Calculated properties

## hcp Ti
DFT-PBEsol results
unit cell volume (2 atoms): 33.39 Å³

## NaScGe2O6 pyroxene
DFT-PBE results
cell volume (40 atoms): 518.8 Å³
volume per atom: 12.97 Å³

## Li2MoO4 in Fd-3m
DFT-r2SCAN results
cell volume (56 atoms): 592.2 Å³
volume per atom: 10.57 Å³

## zincblende HgSe
vdW-DF3-opt2 results
unit-cell volume (Z = 4): 239.3 Å³
volume per atom: 29.91 Å³

## ZrTiC2 in Pmmn
DFT-PBEsol results
cell volume V: 90.13 Å³
number of atoms in the cell: 8

## ZnBiSb in P41212
DFT-r2SCAN results
volume of the conventional unit cell (24 atoms): 797.5 Å³

## Pt2CuAl in P4/mmm
EAM (force field) results
remark: doubtful: it relaxed to a cell whose proportions differ from the given one's by over 8%
cell volume: 55.98 Å³
number of atoms in the cell: 4

## KTaO3 in Pm-3m
DFT-PBEsol results
volume of the unit cell (Z = 1): 63.53 Å³
volume per atom: 12.71 Å³

## Zr2PdBi3 in P-4m2
DFT-r2SCAN results
cell volume V: 145.7 Å³
number of atoms in the cell: 6

## Sr2MgGa2As4 in C2/m
MACE-MPA-0 (machine-learned potential) results
cell volume V (Z = 2): 437.8 Å³

## MoWSe3Te in P3m1
DFT (LDA) results
cell volume V: 123.9 Å³
number of formula units Z: 1
volume per atom: 20.65 Å³

## Rh8Ir in I4/mmm
DFT-r2SCAN results
unit cell volume: 247.9 Å³
number of formula units Z: 2
volume per atom: 13.77 Å³